According to r2SCAN+rVV10, NaLa₂S₃ (Immm) has a hull distance of 22 meV atom⁻¹, a crystal binding energy relative to isolated atoms of 5.37 eV per atom, a Fermi-level density of states of 0.35 per eV per atom, a Sommerfeld parameter γ from the bare DOS at E_F of 4.98 mJ/(mol K²) and a mass density of 4.41 g/cm3.
According to r2SCAN, Ca₂RhPdP₂ (Pmc2₁) has a hull distance of 10 meV atom⁻¹, a crystal binding energy relative to isolated atoms of 4.55 eV per atom, a Fermi-level density of states of 0.44 per eV per atom, a Sommerfeld parameter γ from the bare DOS at E_F of 6.24 mJ/(mol K²) and a mass density of 4.98 g/cm3.
According to r2SCAN, Nb₅Ge₃C (P6₃/mcm) has a hull distance of 0.0 meV atom⁻¹, a crystal binding energy relative to isolated atoms of 6.32 eV per atom, a Fermi-level density of states of 0.38 per eV per atom, a Sommerfeld parameter γ from the bare DOS at E_F of 8.10 mJ/(mol K²) and a mass density of 8.36 g/cm3.
According to r2SCAN, Sc2TaCo9 (R-3m) has a hull distance of 87 meV atom⁻¹, a crystal binding energy relative to isolated atoms of 4.96 eV per atom, a Fermi-level density of states of 1.10 per eV per atom, a Sommerfeld parameter γ from the bare DOS at E_F of 31.2 mJ/(mol K²), a mass density of 8.62 g/cm3 and an energy of formation including the spin-orbit interaction of -0.086 eV per atom.
According to r2SCAN, Nb4Ru7Ge6 (Im-3m) has a hull distance of 106 meV atom⁻¹, a crystal binding energy relative to isolated atoms of 5.81 eV per atom, a Fermi-level density of states of 0.59 per eV per atom, a Sommerfeld parameter γ from the bare DOS at E_F of 23.8 mJ/(mol K²) and a mass density of 9.80 g/cm3.
At the r2SCAN+rVV10 level, NiMnSnTe₃ (Cmcm) shows a hull distance of 93 meV atom⁻¹, a crystal binding energy relative to isolated atoms of 3.50 eV per atom, a Fermi-level density of states of 0.35 per eV per atom, a Sommerfeld parameter γ from the bare DOS at E_F of 4.92 mJ/(mol K²), a mass density of 6.94 g/cm3 and an energy of formation including the spin-orbit interaction of -0.274 eV per atom.
At the r2SCAN level, Ca₂MgIn₅ (I4/mmm) shows a hull distance of 85 meV atom⁻¹, a crystal binding energy relative to isolated atoms of 2.63 eV per atom, a Fermi-level density of states of 0.40 per eV per atom, a Sommerfeld parameter γ from the bare DOS at E_F of 7.60 mJ/(mol K²) and a mass density of 5.57 g/cm3.
At the r2SCAN level, IrIn₅ (I4/mcm) shows a hull distance of 12 meV atom⁻¹, a crystal binding energy relative to isolated atoms of 3.37 eV per atom, a Fermi-level density of states of 0.39 per eV per atom, a Sommerfeld parameter γ from the bare DOS at E_F of 5.52 mJ/(mol K²), a mass density of 9.37 g/cm3 and an energy of formation including the spin-orbit interaction of -0.177 eV per atom.
At the r2SCAN level, ZrVB4 (Pbam) shows a hull distance of 82 meV atom⁻¹, a crystal binding energy relative to isolated atoms of 6.69 eV per atom, a Fermi-level density of states of 0.21 per eV per atom, a Sommerfeld parameter γ from the bare DOS at E_F of 2.94 mJ/(mol K²) and a mass density of 5.53 g/cm3.
At the r2SCAN level, Co₃Zn₂Ge (C2/m) shows a hull distance of 56 meV atom⁻¹, a crystal binding energy relative to isolated atoms of 3.52 eV per atom, a Fermi-level density of states of 0.35 per eV per atom, a Sommerfeld parameter γ from the bare DOS at E_F of 4.92 mJ/(mol K²) and a mass density of 9.05 g/cm3.
At the r2SCAN level, Nb₂MnFe₃ (R3̄m) shows a hull distance of 44 meV atom⁻¹, a crystal binding energy relative to isolated atoms of 5.04 eV per atom, a Fermi-level density of states of 0.78 per eV per atom, a Sommerfeld parameter γ from the bare DOS at E_F of 11.04 mJ/(mol K²) and a mass density of 8.23 g/cm3.
According to r2SCAN, BaSrGaGe (Amm2) has a hull distance of 45 meV atom⁻¹, a crystal binding energy relative to isolated atoms of 3.25 eV per atom, a Fermi-level density of states of 0.42 per eV per atom, a Sommerfeld parameter γ from the bare DOS at E_F of 3.96 mJ/(mol K²) and a mass density of 4.69 g/cm3.